Computed values

Formula	Space group	Case	Method	Total magnetic moment per atom [μ_B/atom]
tetragonal TiNi₆Pd	P4/mmm	-	DFT-r2SCAN	0.2
monoclinic C₂₀H₁₂CuN₂O₄	C2/c	-	r2SCAN+rVV10	0.0
CaLa2Ni9	R-3m	-	DFT-r2SCAN	0.2
MnIn2SnO6	R3	+3% biaxial strain in the (10-10) plane, other dimensions held	r2SCAN-L	0.5
cubic NbCu₂	Fd-3m	-	rSCAN	0.4
La3Ni4Ga7	C2/m	-	r2SCAN+rVV10	0.0
orthorhombic MnPd₆Ga₅	Cmmm	-	DFT-r2SCAN	0.4
YbTe2	P4/nmm	-	r2SCAN+rVV10	0.0
Co8Fe4SnSi3	Pm-3m	-	DFT-PBEsol	1.3
CrPt6Sn	P4/mmm	-	DFT-r2SCAN	0.4
orthorhombic InAlO₃	Pnma	-	DFT-r2SCAN	0.0
Si32C31	P-42m	-	DFT-HSE06	0.0
tetragonal NbCoGa₂	P4/mmm	-	AM05	0.1
Y8NiPd2	C2/m	-	DFT-r2SCAN	0.0
orthorhombic MgFe₃B₄	Cmcm	-	DFT-r2SCAN	0.2
trigonal ZrSnS₄	P3m1	-	r2SCAN+rVV10	0.0
hexagonal ZnSc₄N₃	P6₃/mmc	-	DFT-r2SCAN	0.0
trigonal Cs₂LiCrH₆	P-3m1	spins alternating (10-10) planes	SOGGA	0.0
orthorhombic TaVIr₂O₈	Immm	+0.5% biaxial strain in the (001) plane	r2SCAN+rVV10	0.0
tetragonal FeCo₂Ni₂	I4mm	(110)-oriented surface, 3.5 Å film	DFT-HSE06	1.8
tetragonal BaNi₂Pb₂O₇	I4/mmm	on the lattice of BaNi2Sn2O7	AM05	0.2
hexagonal NbCrP	P-62m	-	TM	0.0
monoclinic BaHf₂S₄	P2₁/m	-	DFT-r2SCAN	0.0
orthorhombic Ba₂YCu₄O₈	Cmmm	-	vdW-DF3-opt2	0.0